{"compound": "triclinic La4Au4O11(OH)", "space_group": "P1", "method": "r²SCAN", "magnetic moment per formula unit [μB]": 0.00}